With r2SCAN, we obtain for orthorhombic Cd₄SSe₂Te in Amm2 a unit cell volume of 469.1 Å³, a number of formula units Z of 2 and a volume per atom of 29.32 Å³.